Computed values

DFT-HSE06 predicts that cubic radium selenide (Fm-3m, cubic) (in the unit cell of RaTe) has a calculated smallest direct gap of 2.637 eV.